Simulation summary

Crystal; Symmetry; Functional; Result
Ir4GeSi3; #6; GGA-PBEsol; "unit cell volume 116.1 Å³; number of atoms in the cell 8; volume per atom 14.51 Å³"
LaNiRhSn2; #129; r2SCAN+rVV10; "volume of the unit cell (Z = 2) 206.1 Å³; volume per atom 20.61 Å³"
Fe2P-type Pt2Ge; #189; r²SCAN; "unit cell volume (Z = 3) 139.7 Å³; volume per atom 15.52 Å³"
TaGe2; #70; HSE; unit cell volume (24 atoms) 387.4 Å³
A15 Ta3Sn; -; vdW-DF-C09; unit cell volume (8 atoms) 146.9 Å³
ZrSn3S7Te; #156; r2SCAN+rVV10; "unit cell volume (Z = 1) 290.1 Å³; volume per atom 24.17 Å³"
MgCd5S6; #156; GGA-PBEsol; "unit cell volume 292.2 Å³; number of formula units Z 1; volume per atom 24.35 Å³"
WMoS2Te2; #8; PET-MAD-S 1.6+D3(BJ) (machine-learned potential); "unit cell volume 255.4 Å³; number of atoms in the cell 12"
Ga6P3AsSb2; #156; GAM; unit cell volume (12 atoms) 298.4 Å³
EuBiW2O9; Pnma; HSE; volume of the unit cell (Z = 4) 733.7 Å³
Cr2VWO8; #71; r2SCAN+U; "cell volume 246.2 Å³; number of formula units Z 2"
Mg2Al2O5; #12; HSE; unit cell volume (Z = 4) 339.1 Å³
In4NAsP2; #156; r²SCAN; "unit cell volume (Z = 1) 189.6 Å³; volume per atom 23.70 Å³"
Al4AsPS3; #187; GGA-PBEsol; conventional cell volume (9 atoms) 171.9 Å³
Hf3S2Se3Te; #156; r2SCAN+D3(BJ); "cell volume V (9 atoms) 225.9 Å³; volume per atom 25.10 Å³"
NiN; #216; r²SCAN; cell volume V (Z = 4) 78.72 Å³